Computed values

Compound, Method, Remark, Gate insulator density ρ_ins [g/cc], ion-clamped dielectric constant of the insulator
a-Tb0.9B0.1O1.5 in contact with 4H-SiC, r2SCAN, a learned potential made the glass, 7.542, 3.738
amorphous InTaO4 on monolayer MoS2, r2SCAN, a learned potential made the glass; this method failed its lab check, 7.281, 4.135
a-La0.6Zr0.4O1.7 in contact with GaN, r2SCAN, a learned potential made the glass, 5.717, 4.247
amorphous B0.9Ti0.1O1.55 on GaP, r2SCAN, a learned potential made the glass; this method failed its lab check, 1.670, 2.120